[r²SCAN] Ca2 Pt3 Sn5 (Cmc2_1): average volume per atom = 22 Å^3/atom